## Zn5Au2Sr [#71]
r2SCAN results
product of resistivity and electron mean free path along the least favourable axis: 14.4 ×10⁻¹⁶ Ω m²

## a-Co-P-Ta (19 at.% P and 16 at.% Ta, balance Co)
r2SCAN results
remark: a learned potential made the glass
volumetric mass density: 10.3 g/cm³